DFT results

## Ca3La4O9 (space group R3)
DFT-r2SCAN results
unit cell volume (hexagonal axes, Z = 3): 837.6 Å³

## Y4Ti3SnO14 (space group R-3m)
DFT-r2SCAN results
unit cell volume (hexagonal axes, Z = 3): 789.4 Å³

## BaSrPtCl (space group P21/m)
MACE-MPA-0 (machine-learned potential) results
conventional cell volume: 252.2 Å³
number of formula units Z: 2

## Sr2MnO4 (space group I4/mmm)
CHGNet 0.3.0 (machine-learned potential) results
cell volume V: 187.9 Å³
number of formula units Z: 2

## Co2NiAl3 (space group Cmmm)
EAM (force field) results
volume of the conventional unit cell: 157.8 Å³
number of formula units Z: 2

## magnesium fluoride (space group R-3m)
PBE+D3 results
conventional cell volume (hexagonal axes): 103.0 Å³
number of formula units Z: 3
volume per atom: 11.44 Å³

## SiS2F12 (space group R-3m)
HSE06+D3 results
unit cell volume (hexagonal axes, 45 atoms): 706.5 Å³

## Nb5Se4 (space group I4/m)
PET-OMat-S (machine-learned potential) results
volume of the conventional unit cell: 345.9 Å³
number of formula units Z: 2

## Mn3BeSe4 (space group P-43m)
DFT-HSE06 results
remark: not the ground state
unit cell volume (Z = 1): 190.0 Å³
volume per atom: 23.74 Å³

## Al6TeSe5 (space group C2/m)
DFT-PBEsol results
volume of the conventional unit cell (Z = 2): 492.2 Å³

## ilmenite silver bismuthate
SevenNet-l3i5 (machine-learned potential) results
conventional cell volume (hexagonal axes, Z = 6): 461.5 Å³
volume per atom: 15.38 Å³

## LaZn3Al (space group I4mm)
SevenNet-0 (machine-learned potential) results
unit-cell volume: 202.7 Å³
number of formula units Z: 2